DFT results

Task: estimate the DFT (r2SCAN) result for Lu2BeSi in P21/m.
Answer: largest atomic moment 0.08 μB, magnetisation 0.07 T, size of the spin polarisation at Fermi level 14 % and lead of parallel spins over the best other order 7 meV per magnetic atom

Task: estimate the r2SCAN+U+rVV10 result for WAlO2Cl4 in C2/m, monoclinic.
Answer: largest atomic moment 0.37 μB, magnetisation 0.00 T and lead of parallel spins over the best other order -70 meV per magnetic atom